Formula & Space group & System & Method & Remark & Result \\
\hline
CsRb2Ag3Bi2 & R-3m & Hg substituting for Ag, 1 in 12 & SevenNet-l3i5+D3(BJ) (machine-learned potential) & - & energy of substitution -0.34 eV \\
tetragonal Cs$_3$MnI$_5$ & I4/mcm, #140 & - & r²SCAN+U+rVV10 & - & electric field gradient (EFG) V$_{zz}$ at manganese nuclei -0.67 ×10²¹ V/m²; (V$_{xx}$ − V$_{yy}$)/V$_{zz}$ at the Mn site 0.00; modulus of the manganese nuclear quadrupole coupling e²Qq/h 5.31 MHz; Mn NQR frequency ν$_{NQR}$ (highest line) 1.59 MHz \\
tetragonal LaRhSb & I4$_1$md, #109 & - & r²SCAN+rVV10 & - & average QTAIM charge of La 1.58 e; average QTAIM charge of Rh -1.00 e; average QTAIM charge of Sb -0.59 e \\
cubic ScIn$_7$ & Fm$\bar{3}$m, #225 & - & r2SCAN & - & Fermi-level DOS projected onto Sc 3d orbitals (per eV per Sc atom) 0.84; Fermi-level DOS projected onto In 5s orbitals (per eV per In atom) 0.13; Fermi-level DOS projected onto In 5p orbitals (per eV per In atom) 0.27 \\
InZrSbO6 & P321 & - & r²SCAN+rVV10 & - & net spin moment 0.00 μB per atom \\
monoclinic Nb$_2$NiP & P2$_1$/m, #11 & (001) surface plane, terminated by Nb over P & r2SCAN & - & mean of the two principal surface stresses (tension positive) -1.7 N/m \\
monoclinic TaNi$_3$ & P2$_1$/m, #11 & - & vdW-DF-cx & - & m$_{spin}$(Ni) 0.00 μB \\
Ag2InSn & P4/mmm & - & r2SCAN & - & reflectance at a wavelength of 450 nm 72 %; reflectance at a wavelength of 550 nm 71 %; reflectance at a wavelength of 633 nm 77 %; reflectance at a wavelength of 650 nm 78 % \\
BaSr2S3 & P-3m1 & holes & r²SCAN + spin-orbit coupling & - & maximum PF/τ at 300 K 12 ×10¹⁰ W/(m K² s); maximum PF/τ at 900 K 56 ×10¹⁰ W/(m K² s) \\
tetragonal Fr$_2$VCl$_5$ & P4/mmm, #123 & - & r²SCAN + spin-orbit coupling & - & V orbital moment for magnetization along the c axis -0.005 μB; orbital magnetic moment of vanadium with spins along the a axis -0.031 μB \\
orthorhombic ThBi & Imma, #74 & Bi-site Ge (Ge$_\text{Bi}$) (next to 4 Bi and 8 Th), 1 in 16 & PBEsol & - & N(E) within ~0.4 eV of E$_F$ 0.960 states/eV per atom \\
monoclinic Rb$_2$CaSn$_2$S$_4$ & C2/m, #12 & - & r²SCAN+rVV10 & - & electric field gradient (EFG) V$_{zz}$ at rubidium nuclei -4.54 ×10²¹ V/m²; (V$_{xx}$ − V$_{yy}$)/V$_{zz}$ at the Rb site 0.57; modulus of the rubidium nuclear quadrupole coupling e²Qq/h 14.7 MHz; Rb NQR frequency ν$_{NQR}$ (highest line) 7.72 MHz; electric field gradient (EFG) V$_{zz}$ at calcium nuclei -1.00 ×10²¹ V/m²; (V$_{xx}$ − V$_{yy}$)/V$_{zz}$ at the Ca site 0.32 \\
monoclinic Rb$_2$Zn$_2$Te$_2$S & C2/m, #12 & - & r²SCAN+rVV10 & - & electron mass parallel to the b-axis 0.17 m₀; m$_e$* (8° from [100]) 0.50 m₀; electron effective mass at 8° from the normal to the ab plane 2.4 m₀ \\
As$_2$Te$_3$(201) on a LiCl(100) substrate & - & - & r²SCAN+rVV10 with HSE06 band edges & - & valence band offset (As$_2$Te$_3$ relative to LiCl) 2.96 eV; conduction band offset (As$_2$Te$_3$ relative to LiCl) -4.27 eV \\
tetragonal Nb$_2$Co$_2$SiGe & P$\bar{4}$m2, #115 & - & HSE06 & - & volume 14.6 Å³/atom \\
orthorhombic ordered VS$_{0.5}$Se$_{1.5}$ & Pmn2$_1$, #31 & +3% biaxial strain in the (001) plane & r²SCAN+rVV10 & doubtful: the average over energy may be far from the value at the Fermi level itself, and can even change the other way & N(E) within ~0.4 eV of E$_F$ 0.505 states/eV per atom \\